Computed values

IrCu2Al (F-43m) was studied in r2SCAN, where its mean atomic volume equals 12.8 Å3/atom. Within r2SCAN, Sc3Sn (P6_3/mmc, no. 194) is found to have a mean atomic volume of 22.8 Å3/atom. Within r2SCAN, AgMg2InS4 (Cm, no. 8) is found to have a mean atomic volume of 23.6 Å3/atom. Be7C2N2 (P-4m2, no. 115) was studied in HSE06, where its mean atomic volume equals 6.7 Å3/atom. Within r2SCAN+rVV10, RhGeSe4 (C2/m, no. 12) is found to have a mean atomic volume of 20.6 Å3/atom. Ba4Ge3O10 (P2/c) was studied in r2SCAN, where its mean atomic volume equals 16.8 Å3/atom. LaEr2NC2 (P-3m1) was studied in MACE-MPA-0 (machine-learned potential), where its mean atomic volume equals 16.7 Å3/atom. Within PBEsol, Y2Ni2Ga (Immm, no. 71) is found to have a mean atomic volume of 17.9 Å3/atom.